First-principles data

r²SCAN predicts that Pt<sub>2</sub>RbS<sub>3</sub> in R-3m, No. 166 (at a temperature of 600 K) has a median v<sub>g</sub> of heat-carrying phonons along the κ<sub>max</sub> direction of 1.3 km s⁻¹ and a τ<sub>median</sub> of heat carriers along the axis of largest κ of 4.2 ps.

strained cells' stresses (r2SCAN+U) gives Cu<sub>2</sub>O<sub>7</sub>Sr<sub>4</sub> in P2<sub>1</sub>/c, No. 14 an AMSET input longitudinal modulus of 184 GPa.